Simulation summary

Within r²SCAN, tetragonal SnCu2Zr2SiP2 in P-4m2 is found to have a conventional cell volume of 130.8 Å³, a number of atoms in the cell of 8 and a volume per atom of 16.35 Å³.
Within r²SCAN, monoclinic tantalum dinitride in C2/m is found to have a conventional cell volume of 2110 Å³ and a number of atoms in the cell of 144.
Within MACE-MPA-0 (machine-learned potential), InGa2N3 in P3m1 is found to have a conventional cell volume of 78.20 Å³ and a number of formula units Z of 1.
trigonal Au4Sr7Ba in P3m1 was studied in GGA-PBEsol, where its conventional cell volume equals 494.9 Å³, its number of atoms in the cell equals 12 and its volume per atom equals 41.24 Å³.
orthorhombic potassium tin tribromide in Pnma was studied in r²SCAN+rVV10, where its conventional cell volume equals 637.4 Å³ and its number of atoms in the cell equals 20.
EuAgSeF in P4/nmm was studied in GGA-PBEsol, where its conventional cell volume equals 150.3 Å³ and its number of formula units Z equals 2.
MoZrTi2O8 in P422 was studied in GGA-PBEsol, where its conventional cell volume equals 120.3 Å³, its number of atoms in the cell equals 12 and its volume per atom equals 10.03 Å³.
rhombohedral AlGa3InSb5 in R3m was studied in GGA-PBEsol, where its conventional cell volume (hexagonal axes, 30 atoms) equals 896.2 Å³.
Within r²SCAN+rVV10, orthorhombic arsenious oxide in Fdd2 is found to have a conventional cell volume (80 atoms) of 1274 Å³.
Within GGA-PBE, Re in Fm-3m is found to have a conventional cell volume (4 atoms) of 59.95 Å³.
Within r²SCAN+U, monoclinic V2NbO6 in P21 is found to have a conventional cell volume of 384.8 Å³, a number of formula units Z of 4 and a volume per atom of 10.69 Å³.
Within GGA-PBE, orthorhombic W2Ge in Ibam is found to have a conventional cell volume (12 atoms) of 187.0 Å³.